[r²SCAN+rVV10] TlZnScS3 [#63]: volume of the unit cell (Z = 4) = 530.4 Å³
[GGA-PBEsol] α-LiGaO2: volume of the unit cell (hexagonal axes) = 106.3 Å³, number of atoms in the cell = 12
[r²SCAN+rVV10] KNaAs2H4 [C2]: volume of the unit cell = 289.6 Å³, number of formula units Z = 2, volume per atom = 18.10 Å³
[r²SCAN] ThGa4 [#191]: volume of the unit cell = 108.7 Å³, number of formula units Z = 1
[r²SCAN] MnFe5Ge3 [#162]: volume of the unit cell (Z = 2) = 226.4 Å³
[r²SCAN] CeIrCoSi2 [#119]: volume of the unit cell (Z = 2) = 159.7 Å³
[GGA-PBEsol] MgZnCl2 [#12] (remark: doubtful: it relaxed to a cell whose proportions differ from the given one's by over 8%): volume of the unit cell (8 atoms) = 203.5 Å³
[HSE] Ca7MgSi4 [#215]: volume of the unit cell (12 atoms) = 354.4 Å³
[r²SCAN+rVV10] SrBi2 [#11]: volume of the unit cell = 202.9 Å³, number of atoms in the cell = 6
[r²SCAN] BaRh2O4 [R-3m]: volume of the unit cell (hexagonal axes, Z = 6) = 605.2 Å³
[GGA-PBEsol] Cs2CaZn2SeS3 [Cm]: volume of the unit cell (Z = 2) = 475.5 Å³
[r²SCAN] PrNi2Sb2 [#129]: volume of the unit cell = 199.4 Å³, number of formula units Z = 2
[r²SCAN] NaNd2RuO6 [#14]: volume of the unit cell = 257.8 Å³, number of atoms in the cell = 20, volume per atom = 12.89 Å³
[GAM] Y4Si3Ge [Cm]: volume of the unit cell = 334.1 Å³, number of formula units Z = 2
[GGA-PBEsol] TaNi6Ga [#123]: volume of the unit cell (8 atoms) = 91.44 Å³
[r²SCAN+rVV10] EuYb2SbI3 [#123]: volume of the unit cell (7 atoms) = 253.7 Å³
[r²SCAN+U+rVV10] Tl3CrBrCl4 [#15]: volume of the unit cell = 987.8 Å³, number of atoms in the cell = 36
[DFT-LDA] YInAl2N4 [#82]: volume of the unit cell (Z = 2) = 205.2 Å³
[SG4] In3B2AsSb4 [#160]: volume of the unit cell (hexagonal axes, 30 atoms) = 779.5 Å³, volume per atom = 25.98 Å³
[GAM] LiNbRuGe [#216]: volume of the unit cell (Z = 4) = 225.2 Å³
[r²SCAN] Sr4PtPd [C2/m]: volume of the unit cell = 474.3 Å³, number of atoms in the cell = 12
[r²SCAN] Cr(Se2O5)(SeO4) [#9]: volume of the unit cell (52 atoms) = 763.4 Å³
[rVV10] C5OsSe5 [#15]: volume of the unit cell (Z = 4) = 1112 Å³, volume per atom = 25.28 Å³
[rev-vdW-DF2] PdAlF6 [#12]: volume of the unit cell = 194.9 Å³, number of atoms in the cell = 16